{"compound": "Zn2Mg5O7", "space_group": "Immm", "method": "SevenNet-l3i5 (machine-learned potential)", "unit-cell volume (Z = 2) [Å³]": 274.7}